Crystal; Symmetry; Functional; Remark; Result
MgZnO2; Cm; r²SCAN; -; "unit-cell volume 283.7 Å³; number of atoms in the cell 24"
RbCu9MgMnSb4S13; C2, monoclinic; HSE06; -; unit cell volume (58 atoms) 1230 Å³
LaBiO3 (lanthanum bismuth oxide); R-3, rhombohedral; SevenNet-l3i5 (machine-learned potential); -; "unit cell volume (hexagonal axes) 528.1 Å³; number of formula units Z 6"
MgHfTiAg; Cmm2; MACE-MPA-0 (machine-learned potential); -; "volume of the unit cell 157.8 Å³; number of formula units Z 2"
InGaSbAs; R3m; PBEsol; -; "unit cell volume (hexagonal axes) 340.0 Å³; number of formula units Z 3"
Hf3Mo2Se9Te; P3m1, trigonal; rVV10; -; "unit cell volume (Z = 1) 365.3 Å³; volume per atom 24.36 Å³"
Sc8YInN10; P-1; PBE; -; cell volume V (20 atoms) 240.4 Å³
Cu2MnGeS4; I-42m, tetragonal; SevenNet-0 (machine-learned potential); -; unit cell volume (16 atoms) 308.4 Å³
Rb2CsKAg4Te4; C2/m, monoclinic; PBEsol; -; "cell volume V 805.5 Å³; number of formula units Z 2"
wurtzite magnesia; -; PBEsol; -; "volume of the unit cell 47.40 Å³; number of formula units Z 2"
HgMnS2 (mercury manganese sulfide); Cm, monoclinic; AM05; -; "unit cell volume 182.5 Å³; number of atoms in the cell 8"
Na2MgGeTe4; I-42m, tetragonal; r²SCAN; -; "unit-cell volume 481.6 Å³; number of atoms in the cell 16; volume per atom 30.10 Å³"
Tb2Ti2O7 (terbium titanate); Fd-3m, cubic; HSEsol; -; "cell volume 1007 Å³; number of formula units Z 8"
Rb2Sr2(CO3)3; I2_13, cubic; r²SCAN; -; "volume of the unit cell 951.7 Å³; number of atoms in the cell 64"
Be3Cd3SeTe5; P3m1; SCAN+rVV10; -; cell volume V (12 atoms) 325.3 Å³
Mg2NF; R-3m; PBEsol; -; "volume of the conventional unit cell (hexagonal axes) 132.6 Å³; number of formula units Z 3; volume per atom 11.05 Å³"
ordered PbSe0.25Te0.75; P4/mmm, tetragonal; MACE-MPA-0 (machine-learned potential); -; "unit cell volume 273.5 Å³; number of atoms in the cell 8; volume per atom 34.19 Å³"
LuScO2Cl2; P4mm, tetragonal; SevenNet-l3i5+D3(BJ) (machine-learned potential); doubtful: it relaxed to a cell whose proportions differ from the given one's by over 8%; cell volume (6 atoms) 90.17 Å³
Ti2GaC (titanium gallium carbide); R3m, rhombohedral; HSE12s; -; "conventional cell volume (hexagonal axes, 12 atoms) 161.5 Å³; volume per atom 13.46 Å³"
Zr2N2ClI; Pmm2, orthorhombic; r2SCAN+D3(BJ); -; "volume of the unit cell 131.8 Å³; number of atoms in the cell 6; volume per atom 21.96 Å³"
intermetallic LaGa; Pnma, orthorhombic; r²SCAN; -; unit cell volume (Z = 4) 222.6 Å³
intermetallic Li3Pd2; R-3m, rhombohedral; PBEsol; -; "volume of the conventional unit cell (hexagonal axes) 199.5 Å³; number of atoms in the cell 15"
WAu5; Cmmm; r²SCAN; -; "unit-cell volume 206.6 Å³; number of atoms in the cell 12"
intermetallic NiCuAl; P3m1, trigonal; PET-OMat-S (machine-learned potential); -; "cell volume V (Z = 1) 37.32 Å³; volume per atom 12.44 Å³"
Ag3PS2Te2; C2; PBEsol; -; "volume of the unit cell 375.9 Å³; number of atoms in the cell 16"
BaCoP2 (barium cobalt phosphide); Cmcm, orthorhombic; r²SCAN; -; "unit cell volume 353.8 Å³; number of formula units Z 4"
Li2ZrN2 (lithium zirconium nitride); P-3m1, trigonal; PET-OMat-S (machine-learned potential); -; volume of the unit cell (Z = 1) 51.24 Å³
TlCu4Se3 (thallium copper selenide); P4/mmm, tetragonal; r2SCAN+rVV10; -; volume of the conventional unit cell (Z = 1) 151.5 Å³
NaLaZr2O6; Amm2; SevenNet-0 (machine-learned potential); -; "unit cell volume 292.3 Å³; number of formula units Z 2; volume per atom 14.61 Å³"
SrCoGaO6 (strontium cobalt gallium oxide); P-31c, trigonal; PBEsol; -; unit cell volume (Z = 2) 230.5 Å³
In2GaPAs2; Imm2, orthorhombic; MACE-MPA-0 (machine-learned potential); -; unit cell volume (Z = 2) 318.4 Å³
LBO (lithium triborate); -; r²SCAN; -; "unit cell volume 319.7 Å³; number of atoms in the cell 36; volume per atom 8.880 Å³"